Mg substituting for In in Cs2RbInI4 in P2/m (1 in 4) was studied in mBEEF (remark: doubtful: it includes the strain energy of another functional's geometry), where its substitution energy E_sub equals 0.88 eV. Ru substituting for W in hexagonal WC in P-6m2 (1 in 18) was studied in PET-MAD-S 1.6 (machine-learned potential), where its substitution energy E_sub equals 1.70 eV. Within DFT-HSE06, vanadium substituting for Pt (4-fold site) in Pt2Si in P31m (1/18 substitution) (remark: doubtful: a reported test of magnetic order or of stability may not show what is said of it) is found to have a substitution energy E_sub of 0.72 eV. Within DFT-HSE06, As substituting for P (As_P) in SrTiP2O8 in C2/c (1/8 substitution) (remark: doubtful: two programs disagree under PBEsol) is found to have a substitution energy E_sub of 4.19 eV.